When CdBeGe2P4 [I-4] (temperature: 300, mass of: Cd, mass: 9.0) is calculated with Boltzmann equation in the hybrid HSE06, with Cd's mass set to 9, the mean lattice thermal conductivity at 300 K by the Boltzmann equation in HSE06, with one element's mass changed is 40.03 W/(m K), the lattice thermal conductivity in its best direction at 300 K by the Boltzmann equation in HSE06, with one element's mass changed is 40.51 W/(m K), the lattice thermal conductivity in its worst direction at 300 K by the Boltzmann equation in HSE06, with one element's mass changed is 39.79 W/(m K), the ratio of the best direction's lattice thermal conductivity to the worst's at 300 K by the Boltzmann equation in HSE06, with one element's mass changed is 1.02, the mean lattice thermal conductivity with one isotope of each element at 300 K by the Boltzmann equation in HSE06, with one element's mass changed is 45.00 W/(m K) and the mean width of the phonons, as a share of their frequency, at 300 K by the Boltzmann equation in HSE06, with one element's mass changed is 0.40 %.